Computed values

r2SCAN gives B2 CoFe a unit cell volume (Z = 1) of 23.00 Å³.